First-principles data

We ran RPA+ on r2SCAN's orbitals on O-vacancy-assisted migration of O-site N in gallium sesquioxide (β-phase, charge state -1) (remark: this method missed its lab check) and found that its migration energy along the [0 1 0] direction is 4.06 eV.
We ran RPA+ on HSE06's orbitals on Si-vacancy-assisted migration of Si-site Ge in carborundum (4H, charge state 0, unpaired electrons: 2) (remark: The program warned of gap_may_close and lost_moment; this method missed its lab check) and found that its migration energy (at least along the [2 1 0] direction) is 5.25 eV.
We ran HSE06 on Arᵢ migration in zinc monoxide (wurtzite, charge state 0) (remark: this method missed its lab check) and found that its activation energy for migration in the (0 0 1) plane is 0.65 eV.
When Alᵢ migration in calcium difluoride (fluorite-type, charge state +1) is calculated with HSE06 (remark: r2SCAN's value in the smaller cell, where this and the later corrections are taken, differs from the larger cell's by 0.22 eV; this method missed its lab check), the three-dimensional diffusion barrier is 1.04 eV.
We ran HSE06 on Hᵢ migration in zirconium(IV) silicate (zircon-type, charge state +1) (remark: this method missed its lab check) and found that its migration energy along the [0 0 1] direction is 0.39 eV.
We ran RPA+ on HSE06's orbitals on Nᵢ migration in germanium (diamond-cubic, charge state -1) (remark: At the lowest form or the saddle a carrier is only weakly bound, and spreads over much of the supercell; HSE06's gap at that k-point is only 0.19 eV in one structure, and the RPA is unsure at small gaps; The program warned of excitonic_instability and gap_may_close) and found that its three-dimensional diffusion barrier is 0.78 eV.
When Nᵢ migration in zirconium(IV) oxide (tetragonal, charge state +3) is calculated with HSE06 (remark: The lowest form's or the saddle's largest moves, in the smaller cell and then in HSE06, add up to over 0.8 Å, so HSE06's value is less sure; In earlier runs, with structures that HSE06 relaxed itself, its barrier was 1.01 eV, so r2SCAN's may not suit this or the later methods; this method missed its lab check), the three-dimensional diffusion barrier is 1.16 eV.
We ran r²SCAN on Zr migration by the vacancy mechanism in TiO2 (I41/amd) (anatase, on Ti's site, paired with a vacancy of Ti, charge -4) (remark: The r2SCAN search in 96 sites also met a path whose top is at only about 2.0 eV) and found that its three-dimensional migration energy is 2.53 eV and its highest transition-state energy among solute hops is 2.53 eV.
When Caᵢ migration in hexagonal trisilicon tetranitride (#176) (β-phase, charge state +2) is calculated with HSE06, the migration energy along [0 0 1] is 0.14 eV.
We ran RPA+ on HSE06's orbitals on Auᵢ migration in Ge1 Si1 (ordered zinc-blende, charge state -1) (remark: HSE06's gap at that k-point is only 0.31 eV in one structure, and the RPA is unsure at small gaps; The program warned of gap_may_close) and found that its three-dimensional diffusion barrier is 0.72 eV.
We ran r²SCAN on vacancy-mediated Rb self-diffusion in rubidium bromide (rock-salt, charge state -1) and found that its migration barrier for a nearest-neighbor hop of 4.90 Å is 0.62 eV.
We ran RPA+ on HSE06's orbitals on Tiᵢ migration in boron monoarsenide (zinc-blende, charge state +1, unpaired electrons: 3) (remark: If the spin changes on the way, to 1 unpaired electrons, the barrier in r2SCAN could be as low as 2.75 eV; If the spin changes on the way, to 1 unpaired electrons, the barrier in HSE06 could be as low as 2.76 eV; this method missed its lab check) and found that its three-dimensional diffusion barrier is 3.37 eV.
When Inᵢ migration in orthorhombic In1 S3 Sb1 (#62) (ion charge: 3, path: the easiest) is calculated with r2SCAN+rVV10 on a learned potential's paths, the diffusion energy barrier is 0.40 eV.
When O migration by the vacancy mechanism in LaY3O6 (Ia-3) (charge: -2, path: the easiest) is calculated with HSE06 on a learned potential's paths, the diffusion energy barrier is 0.69 eV.
When Inᵢ migration in hafnium(IV) oxide (polar orthorhombic, charge state +3) is calculated with CCSD(T) embedded in RPA+ (remark: r2SCAN's barrier changed by +0.53 eV from the smaller supercell to the larger, so it may not be converged in the cell's size; r2SCAN's value in the smaller cell, where this and the later corrections are taken, differs from the larger cell's by 0.53 eV; this method missed its lab check), the migration energy along the [0 0 1] direction is 2.30 eV.
We ran HSE06 on a learned potential's paths on Cuᵢ migration in chalcopyrite copper indium disulfide (ion charge: 1, path: the easiest) and found that its diffusion energy barrier is 0.11 eV.
When Cuᵢ migration in wurtz-stannite Cu₂HgSiS₄ (ion charge: 1, path: the easiest) is calculated with r2SCAN on a learned potential's paths, the diffusion energy barrier is 0.31 eV.
When Si-vacancy-assisted migration of Si-site In in cubic elemental silicon (#227) (diamond-cubic, charge state -1) is calculated with r²SCAN (remark: In r2SCAN, at the lowest form, the triplet lies only +0.02 eV from the closed shell before it relaxes, and it has a path only in the smaller cell), the three-dimensional migration energy is 2.16 eV.
We ran r²SCAN on La-vacancy-assisted migration of La-site Al in lanthanum sesquioxide (hexagonal, charge state -3) (remark: The lowest form's or the saddle's largest moves, in the smaller cell and then in HSE06, add up to over 0.8 Å, so HSE06's value is less sure; this method missed its lab check) and found that its activation energy for migration in the (0 0 1) plane is 1.51 eV.
We ran r²SCAN on V migration by the vacancy mechanism in Al (Fm-3m) (fcc, on Al's site, paired with a vacancy of Al) and found that its three-dimensional migration energy is 1.81 eV, its highest transition-state energy among solute hops is 1.81 eV, its diffusional activation energy is 2.52 eV, its formation energy ΔEf per vacancy is 0.79 eV and its solute–vacancy binding energy Eb (Eb > 0 for attraction) is 0.08 eV. As measured, Al (phase not stated) has an activation energy of diffusion of 303 kJ/mol (for V, 751 to 892 K, radiotracer).
We ran r²SCAN on Pdᵢ migration in tetragonal tin(IV) oxide (#136) (rutile, charge state +2) and found that its migration energy along [0 0 1] is 0.89 eV and its upper limit of the migration energy for three-dimensional diffusion is 1.45 eV.
We ran RPA+ on r2SCAN's orbitals on Pᵢ migration in gallium(III) antimonide (zinc-blende, charge state -1) (remark: The final single points moved r2SCAN's barrier by +0.25 eV, so it depends on the k-points, or on which electronic state a run finds) and found that its three-dimensional diffusion barrier is 0.76 eV.
When Alᵢ migration in cubic gallium monophosphide (#216) (zinc-blende, charge state +3) is calculated with r²SCAN, the three-dimensional migration energy is 1.18 eV.
When Cuᵢ migration in lanthanum aluminium oxide (rhombohedral, charge state +2, unpaired electrons: 1) is calculated with r²SCAN (remark: this method missed its lab check), the three-dimensional diffusion barrier is 2.04 eV.